Simulation summary

[DFT-r2SCAN] Cs2Ra2Pt3 (I213): cell volume V (Z = 4) = 989.2 Å³